DFT results

formula, symmetry, system, method, result
barium nickel platinum phosphide Ba2Ni3PtP8, "P-4m2, no. 115", -, HLE17, N(E) within ~0.4 eV of EF 0.367 states/eV per atom
Ra2PuSnO6, Fm-3m, -, r²SCAN+U, opposite-spin valence band edge below the VBM 1.04 eV; width of the fully spin-polarized energy window above the CBM 1.14 eV
strontium zinc fluoride Sr4Zn3F14, "P-62m, no. 189", "S substituting for F (S_F) (site 4 of 4), 1 out of 28", r²SCAN, lattice constant a 6.830 Å; length of lattice vector c 7.208 Å; average distance from the dopant site to its 3 nearest neighbors 2.229 Å; volume change per atom 3.319 %
intermetallic Ta2FePtSn2, "I-42d, no. 122", H interstitial defect (H_i), r²SCAN with HSE06 band edges, (1−/1+) transition level above the valence band 1.15 eV; (1−/1+) transition level below the conduction band 0.25 eV